| compound | space group | method | result |
|---|---|---|---|
| NbV$_4$Rh$_5$ | P4/mmm | PBEsol | unit cell volume 136.1 Å³; number of formula units Z 1 |
| NaScO$_2$ | R3m | PBEsol | unit cell volume (hexagonal axes) 142.3 Å³; number of atoms in the cell 12 |